Simulation summary

Task: estimate the BEEF-vdW result for KZn4B3O9 (P2/c).
Answer: unit cell volume (34 atoms) 452.5 Å³

Task: estimate the rigid-ion Morse (force field) result for ordered Ge0.5Sn0.5O2 (Cmmm).
Answer: cell volume (12 atoms) 127.6 Å³

Task: estimate the WC result for rock salt BaO (Fm-3m).
Answer: unit cell volume (8 atoms) 165.3 Å³

Q: What does r²SCAN give for Ni2Be2P (P3m1)?
A: The unit cell volume (10 atoms) is 102.2 Å³.